Task: estimate the SevenNet-0+D3(BJ) (machine-learned potential) result for Ta2O5 (Cm).
Answer: cell volume V (42 atoms) 545.7 Å³